Task: estimate the r²SCAN result for AlGa2Rh in Cmcm.
Answer: density of states at the Fermi level 0.28 per eV per atom

Task: estimate the PBEsol result for N4Sc2SnZn in I-4.
Answer: softest optical mode frequency at q = 0 (negative if unstable) 151.6 cm⁻¹, mean electronic dielectric constant ε∞ 6.799, static refractive index n(0) averaged over directions 2.607 and birefringence (ne − no) 0.003

Q: What does r2SCAN+rVV10 and r2SCAN give for AgP3Se6 in C2?
A: The maximum squared thickness-shear coupling factor is 21.9 %, the largest thin-film piezoelectric coefficient e31,f is 1.99 C/m² and the (e31,f²/ε)_max is 6.7 GPa.

Task: estimate the r2SCAN+rVV10 result for Ag2CuTe4V in P-42m.
Answer: bulk modulus divided by modulus of rigidity 2.25, longitudinal wave velocity 2.64 km s⁻¹, S-wave velocity VS 1.39 km s⁻¹, average elastic wave velocity vm 1.56 km s⁻¹, characteristic Debye temperature Θ 151 K and glass limit of κ_lat 0.32 W m⁻¹ K⁻¹

Q: What does r²SCAN give for Sr2Au3ZnAl4 in P-4m2?
A: The first-neighbor distance r(Au–Al) is 2.59 Å, the first-neighbor distance r(Zn–Al) is 2.61 Å and the first-neighbor distance r(Sr–Al) is 3.38 Å.

Task: estimate the HSE06 result for paraelectric Al2BaO4 (+2.4% axial strain along [0001] at fixed cross-section).
Answer: CBM effective mass 0.44 m₀

Task: estimate the r2SCAN+rVV10 result for BCs2H4 in P21/m.
Answer: N_2p(EF) of B in states/(eV·B atom) 0.011 and N_1s(EF) of H in states/(eV·H atom) 0.005

Task: estimate the r²SCAN result for La2Ni3P4Rh in P-4m2.
Answer: unscreened plasma frequency 2.96 eV, square root of the mean-square Fermi velocity 4.08 ×10⁵ m/s, ρ0λ product 26.8 ×10⁻¹⁶ Ω m², minimum plasma frequency 2.43 eV, maximum plasma frequency 3.19 eV and ρ × λ (best axis) 22.5 ×10⁻¹⁶ Ω m²

Q: What does r2SCAN+U give for CrF4Sr in I4/mcm?
A: The phonon contribution to the Helmholtz free energy (T = 50 K) is 45 meV per atom, the phonon contribution to the Helmholtz free energy (T = 100 K) is 43 meV per atom, the phonon contribution to the Helmholtz free energy (T = 200 K) is 29 meV per atom, the phonon contribution to the Helmholtz free energy (T = 298 K) is 6 meV per atom, the phonon contribution to the Helmholtz free energy (T = 600 K) is -106 meV per atom and the phonon contribution to the Helmholtz free energy (T = 1000 K) is -312 meV per atom.

Task: estimate the r²SCAN result for Ta8Nb in I4/mmm.
Answer: imaginary part of the interband dielectric function at 0.5 eV 12, imaginary part of the interband dielectric function at 0.75 eV 6.0, imaginary part of the interband dielectric function at 1 eV 6.0, imaginary part of the interband dielectric function at 1.25 eV 7.3, imaginary part of the interband dielectric function at 1.5 eV 7.3 and imaginary part of the interband dielectric function at 2 eV 6.0

Task: estimate the MACE-MPA-0 (machine-learned potential) result for ScSiV in P4/nmm.
Answer: maximum zone-centre vibrational frequency of the computational cell 317.9 cm⁻¹

Task: estimate the HSE06 result for PdRhVW in Pmmm.
Answer: bulk elastic modulus 277 GPa

Q: What does r2SCAN+U give for CsCu2F4 in C2/c?
A: The energy above the convex hull is 108 meV per atom and the density is 4.73 g/cm3.

Q: What does r²SCAN give for Y2CuAl2 in C2/m?
A: The first-neighbor distance r(Cu–Al) is 2.50 Å, the first-neighbor distance r(Y–Al) is 3.07 Å and the first-neighbor distance r(Y–Cu) is 3.07 Å.

Q: What does r2SCAN + SOC give for electrons in Sb2Te2S in R-3m (remark: The undoped crystal's own electrons and holes change the coefficient by 10 μV/K or more up to 10¹⁸ per cm³ at 300 K, up to 10¹⁹ at 600 K and up to 10¹⁹ at 900 K, and the second set's often at heavier doping and lower temperature too. Those values hang on the gap, and on giving electrons and holes the same relaxation time. r2SCAN usually makes a gap too narrow. HSE06 gives these bands a gap of 0.15 eV)?
A: The Seebeck coefficient (1e+18 cm⁻³ doping, 600 K) is -93 μV K⁻¹, the Seebeck coefficient (1e+19 cm⁻³ doping, 600 K) is -177 μV K⁻¹ and the Seebeck coefficient (1e+20 cm⁻³ doping, 600 K) is -103 μV K⁻¹.

Q: What does r2SCAN+rVV10 give for C6H12O12·2H2O in P-1?
A: The electron effective mass at 25° from [111] is 0.55 m₀, the electron effective mass at 9° from [11−1] is 0.58 m₀ and the electron effective mass at 17° from [1−10] is 1.2 m₀.